Simulation summary

With r²SCAN, we obtain for sulvanite Cu₃VS₄ in No. 215 an incompressibility of 47 GPa. With r2SCAN+U, we obtain for CaMnFeF₆ in No. 102 (remark: without LO-TO splitting) a maximum zone-center phonon frequency (no LO-TO splitting) of 475 cm⁻¹. With GGA-PBEsol, we obtain for ordered Lu₂S₂Te₀.₅Se₀.₅ in No. 12 a calculated band-gap energy of 1.54 eV. Calculations on BiCd(OH)Te₂·5H₂O in No. 8 with optB86b-vdW yield a mean atomic volume of 14.2 Å³/atom. Calculations on LiSrSb in No. 62 with r2SCAN+rVV10 yield a calculated density of 4.41 g/cc, a formation energy ΔE_cp relative to the most competing phases of -86 meV atom⁻¹ and an energy of cohesion of 3.26 eV atom⁻¹. With HSE06+BSE, we obtain for GaNbO₄ in No. 12 an E_b (lowest direct exciton) of 1.203 eV, a lowest dipole-allowed exciton energy of 4.481 eV and a BSE refractive index at 589 nm of 2.096. Calculations on Ir(100) on Al₆Ge₅(11-20) with r2SCAN+rVV10 with HSE06 band edges (remark: this method failed a lab check: a barrier's change between two metals on one substrate) yield an n-type SBH of 0.95 eV and a p-type SBH of -0.14 eV. Calculations on a (101)-oriented Er₂MgSe₄ surface in No. 62 (against: water) with band alignment in G0W0 (on r2SCAN's bands) (remark: about 1.5 eV more on a face of like energy; 4f levels left out) yield an E_vac − E_VBM at the G0W0 level of 6.25 eV, a surface electron affinity χ at the G_0W_0 level of 2.57 eV and an O₂/H₂O redox energy at pH 7 relative to the G0W0 quasiparticle VBM of 1.00 eV. With r2SCAN + SOC, we obtain for YIrGe₂ in No. 71 (remark: The undoped crystal's own electrons and holes change the coefficient by 10 μV/K or more up to 10²¹ per cm³ at 300 K, up to 10²¹ at 600 K and up to 10²¹ at 900 K, and the second set's often at heavier doping and lower temperature too. Those values, of which some even have their sign reversed, hang on the overlap, and on giving electrons and holes the same relaxation time. HSE06 gives these bands no gap) an intrinsic σ/τ along the a axis at 300 K of 380 ×10¹⁸ per Ω m s, an intrinsic σ/τ along the a axis at 600 K of 370 ×10¹⁸ per Ω m s, an intrinsic σ/τ along the a axis at 900 K of 370 ×10¹⁸ per Ω m s, a σ_b/τ (undoped, 300 K) of 80 ×10¹⁸ per Ω m s, a σ_b/τ (undoped, 600 K) of 81 ×10¹⁸ per Ω m s and a σ_b/τ (undoped, 900 K) of 84 ×10¹⁸ per Ω m s. Calculations on Sc₃PtGa₅ in No. 189 with r²SCAN yield an elastic constant C11 of 192 GPa, an elastic constant C12 of 56.2 GPa, an elastic constant C13 of 75.5 GPa, an elastic constant C33 of 196 GPa and an elastic constant C44 of 90.3 GPa. With r²SCAN, we obtain for protoenstatite (MgSiO₃) a pressure coefficient of the band gap dE_g/dP of 44.0 meV/GPa, a calculated volumetric deformation potential of the energy gap of -5.07 eV, a calculated dE_g^dir/d ln V of -5.07 eV and a hydrostatic bulk modulus of 115 GPa. In the lab, MgSiO3 (Pbcn) shows a bulk modulus of 112 GPa (protoenstatite, 298 K, adiabatic). Calculations on Hf₄RhGa₃ in No. 25 with r²SCAN yield a ⟨V_Bader⟩(Hf) of 15.5 Å³, a ⟨V_Bader⟩(Rh) of 23.6 Å³ and a ⟨V_Bader⟩(Ga) of 20.5 Å³. Calculations on In3Al4SbAs6 in Cm with GGA-PBEsol yield a m_e* of 0.05 m₀. With r2SCAN+U, we obtain for CaTiVO₅ in No. 15 a magnetization M of 0.12 μB/atom. Calculations on CoTi₄I₃ in No. 38 with r²SCAN (remark: the magnetic order is undecided) yield a highest magnetic moment on any atom of 1.63 μB, a magnetisation μ_0M of 0.16 T, a magnitude of the spin polarisation P at the Fermi energy of 57 % and an energy by which FM order is favored over the best competing order of 0.0 meV per magnetic atom. Calculations on CeV3(BO3)4 in R32 with r2SCAN+U yield a m_e* (∥ ab) of 46 m₀ and an electron effective mass along c of 25 m₀. With HSE06 + SOC, we obtain for electrons in the conduction band of Sr₂ZnHfS₅ in No. 36 a Seebeck coefficient S at T = 300 K and doping concentration 1e+18 cm⁻³ of -474 uV/K, a Seebeck coefficient S at T = 300 K and doping concentration 1e+19 cm⁻³ of -280 uV/K, a Seebeck coefficient S at T = 300 K and doping concentration 1e+20 cm⁻³ of -113 uV/K and a Seebeck coefficient S at T = 300 K and doping concentration 1e+21 cm⁻³ of -18 uV/K. Calculations on B1 TiC (ε_[001] = +0.75%, uniaxial) with GGA-PBEsol yield a lowest zone-center optical phonon frequency (negative if imaginary) of 521.8 cm⁻¹, a phonon-induced electrical resistivity parallel to the basal plane at 300 K of 12.60 μΩ·cm, a phonon resistivity ρ_ph parallel to c at T = 300 K of 13.01 μΩ·cm, an electron-phonon coupling constant λ of 0.200 and an electron MFP at 300 K of 21.25 nm. In experiments on unstrained TiC (NaCl type, Fm-3m), the resistivity is 52 μΩ cm (298 K). In experiments on unstrained TiC (cubic, Fm-3m), the resistivity is 52.5 μΩ cm. With r2SCAN + SOC, we obtain for electrons in the conduction band of Sr₄Al₆CrO₁₆ in No. 119 (remark: The electrons are so heavy that they may hop rather than move in bands, which the calculation assumes) a Seebeck coefficient S at T = 900 K and doping concentration 1e+18 cm⁻³ of -741 uV/K, a Seebeck coefficient S at T = 900 K and doping concentration 1e+19 cm⁻³ of -542 uV/K, a Seebeck coefficient S at T = 900 K and doping concentration 1e+20 cm⁻³ of -343 uV/K and a Seebeck coefficient S at T = 900 K and doping concentration 1e+21 cm⁻³ of -134 uV/K. Calculations on BiPO4 in P21/m (at 300 K) with r²SCAN yield a median mean free path of heat-carrying phonons of 19 nm, a median group velocity v_g of the heat carriers of 2.3 km s⁻¹ and a median lifetime of the phonons responsible for heat conduction of 7.6 ps. Calculations on a (110)-oriented CuZn₃O(PO₄)₂ surface in No. 12 (O-terminated, with O beneath) with r²SCAN yield a Δz of surface O (positive away from the slab center) of -0.39 angstrom. Calculations on a random solid solution of Ni₂Ge₀.₂₅Fe₀.₇₅O₄ in No. 227 with r2SCAN+U yield a mean atomic volume of 10.0 Å³/atom. With HSE06 + SOC, we obtain for hole transport in monoclinic Ca₂Nb₂O₇ (remark: The holes are so heavy that they may hop rather than move in bands, which the calculation assumes) a Seebeck coefficient S at T = 300 K and doping concentration 1e+18 cm⁻³ of 719 uV/K, a Seebeck coefficient S at T = 300 K and doping concentration 1e+19 cm⁻³ of 521 uV/K, a Seebeck coefficient S at T = 300 K and doping concentration 1e+20 cm⁻³ of 323 uV/K and a Seebeck coefficient S at T = 300 K and doping concentration 1e+21 cm⁻³ of 132 uV/K. With r²SCAN, we obtain for SrPdAuGa2 in P4/nmm an incompressibility of 83 GPa. With HSE, we obtain for CsRb2AcF6 in C2/m a calculated direct band gap of 7.17 eV, a calculated band gap in the presence of spin-orbit coupling of 6.92 eV and a calculated E_g^dir (with SOC) of 6.92 eV. Calculations on Ba₂VSe₃F₂ in No. 62 with r²SCAN yield a Ba-site V_zz of 3.45 ×10²¹ V/m², an asymmetry parameter of the electric field gradient at Ba of 0.07, an absolute value of the nuclear quadrupole coupling constant of barium of 19.7 MHz, a highest-frequency Ba NQR line of 9.85 MHz, a V-site V_zz of -1.84 ×10²¹ V/m² and an asymmetry parameter of the electric field gradient at V of 0.73. With revTPSS, we obtain for ordered VSi₀.₅Ge₀.₅ in No. 47 (in the Ti₂SiGe lattice) a density of states within about 0.2 eV of the Fermi energy of 0.902 states/eV per atom and a Fermi-surface average of v_F of 3.810 10⁵ m/s. Calculations on La₂NiP₂ in No. 139 (biaxial ε_∥ = +1.5%, (100) plane) with GGA-PBEsol yield a calculated band-gap energy of 0.00 eV. With r²SCAN, we obtain for Nb₅V₂Mo₄ in No. 12 an unscreened Drude plasma energy of 6.39 eV, a lowest unscreened intraband plasma energy over electric-field directions of 5.74 eV, a lowest bulk plasmon energy of 11.01 eV, a Q_LSP (−ε′/ε″) at 633 nm of 0.14, a solar absorptance α_s (opaque) of 31 % and a VLT (10 nm film) of 15 %. With r2SCAN with HSE06 band edges, we obtain for an interstitial H atom (Hᵢ) in Ba₂(BO₃)Br in No. 164 a (1+/1-) defect level above the top of the valence band of 3.03 eV and a (1+/1-) defect level below the bottom of the conduction band of 1.85 eV. With GGA-PBEsol, we obtain for K₃AgCl₄ in No. 65 a Hill-averaged shear modulus G_H of 8.10 GPa, a VRH-averaged elastic modulus E of 21.06 GPa, a Poisson's ratio ν_H in the Hill approximation of 0.299, a longitudinal sound speed in the polycrystalline material of 3.184 km s⁻¹ and a transverse wave speed c_T in a polycrystalline solid of 1.705 km s⁻¹. With r²SCAN, we obtain for V2CoRh5 in Pbam a V-site V_zz of -0.42 ×10²¹ V/m², an asymmetry parameter of the electric field gradient at V of 0.22, an absolute value of the nuclear quadrupole coupling constant of vanadium of 0.534 MHz, a highest-frequency V NQR line of 0.114 MHz, a Co-site V_zz of -3.16 ×10²¹ V/m² and an asymmetry parameter of the electric field gradient at Co of 0.22.